Computed values

Pa₅Sb₄ [P6₃/mcm] was studied in r2SCAN+rVV10, where its atomic volume equals 26 Å³/atom. Within r2SCAN meta-GGA, TlGeCl₃ [R3c] is found to have an atomic volume of 31 Å³/atom.